Calculated properties

r2SCAN meta-GGA run on W₅GeSi₉ (I4mm), Ti-for-W substitution (site 3 of 5), 20% Ti finished: unit cell dimension a = 3.216 Å, c lattice constant = 39.65 Å, avg. dopant–NN distance (10 neighbors) = 2.649 Å, change in average atomic volume = 0.681 %
r2SCAN meta-GGA run on AgPF₆ (silver hexafluorophosphate) (Fm3̄m) finished: E_above_hull = 34 meV atom⁻¹, E_coh = 3.86 eV atom⁻¹, volumetric mass density = 3.11 g cm⁻³
BLYP run on Au7Ag2In2 (C2/m) (remark: doubtful: it includes the strain energy of another functional's geometry) finished: formation energy = 0.02 eV atom⁻¹
r²SCAN+rVV10 run on C₆H₂₄F₆N₂O₂Sn (C2/m) finished: me* = 1.10 m_e
HSE06 hybrid DFT run on Li₂Ag₂MgCl₆ (C2/m) finished: calculated direct band gap = 4.81 eV, bandgap calculated with spin–orbit coupling (SOC) = 4.46 eV
r²SCAN with spin–orbit coupling run on antifluorite sodium telluride, negative charge carriers (e⁻) finished: maximum PF/τ at 300 K = 2.0 ×10¹⁰ W/(m K² s), maximum PF/τ at 600 K = 5.5 ×10¹⁰ W/(m K² s), maximum PF/τ at 900 K = 10 ×10¹⁰ W/(m K² s)
HSE06 hybrid DFT run on BaYCuTe3 (Cmcm) finished: calculated direct band gap = 1.50 eV, bandgap calculated with spin–orbit coupling (SOC) = 0.90 eV
DFT-LDA run on Rb₂PdN₂O₄Cl₂ (Cmce), (100) slab, 7.6 Å film finished: surface ionization potential (IP) = 5.40 eV